Computed values

Calculations on Ca2WO5 (space group C2, No. 5) (calculated at 300 K) with DFT (r2SCAN) yield an a-axis lattice thermal conductivity of a single 100 nm grain of 3.8 W/m-K, a lattice contribution to the thermal conductivity along b within one grain of size 100 nm of 3.1 W/m-K and an intragranular κ_lat along the c axis (grain size 100 nm) of 4.1 W/m-K.

Calculations on Ag2MnCr2S6 (space group C2/m, No. 12) (calculated at 300 K) with DFT (r2SCAN) yield an a-axis lattice thermal conductivity of a single 100 nm grain of 5.9 W/m-K, a lattice contribution to the thermal conductivity along b within one grain of size 100 nm of 5.7 W/m-K and an intragranular κ_lat along the c axis (grain size 100 nm) of 3.3 W/m-K.

With r2SCAN+rVV10, we obtain for ordered Mg0.5Cd0.5Se (space group P3m1, No. 156) (calculated at 300 K) an a-axis lattice thermal conductivity of a single 100 nm grain of 4.6 W/m-K, a lattice contribution to the thermal conductivity along b within one grain of size 100 nm of 4.6 W/m-K and an intragranular κ_lat along the c axis (grain size 100 nm) of 3.1 W/m-K.

Calculations on BaZnPF (space group P4/nmm, No. 129) (calculated at 300 K) with DFT (r2SCAN) yield an a-axis lattice thermal conductivity of a single 100 nm grain of 3.8 W/m-K, a lattice contribution to the thermal conductivity along b within one grain of size 100 nm of 3.8 W/m-K and an intragranular κ_lat along the c axis (grain size 100 nm) of 2.1 W/m-K.